MoRu2Si (P4/mmm, No. 123)
functional: AM05
unit cell volume (Z = 1): 52.82 Å³
volume per atom: 13.20 Å³

TaRuCo2 (I4/mmm)
functional: SevenNet-0 (machine-learned potential)
unit cell volume: 103.6 Å³
number of atoms in the cell: 8